Compound	Symmetry	Case	Method	Theoretical energy band gap [eV]	lab value
Sc$_{2}$AlN$_{3}$	I4/mmm	-	HSE06	1.3	-
Pb$_{3}$TiO$_{6}$	R3	-	r2SCAN	2.1	-
B1 RbF	-	-	r2SCAN+D3(BJ)	6.4	band gap = 10.3 eV (NaCl structure)
zinc-blende ZnO	-	12 GPa	PBEsol	0.7	ZnO (zinc blende, F-43m) at ambient pressure: band gap = 3.27 eV